Calculated properties

| crystal | symmetry | theory | result |
|---|---|---|---|
| CuAg2Au | P4mm | r²SCAN | real dielectric function ε$_{1}$(633 nm) -13; ε$_{2}$ at 633 nm 2.7 |
| Ti3Ir2Sn3 | P-62m | r²SCAN | Ti 3d PDOS at E$_{F}$ (states/eV/Ti atom) 0.93; Ir 5d PDOS at E$_{F}$ (states/eV/Ir atom) 0.35; Sn 5s PDOS at E$_{F}$ (states/eV/Sn atom) 0.047; Sn 5p PDOS at E$_{F}$ (states/eV/Sn atom) 0.24 |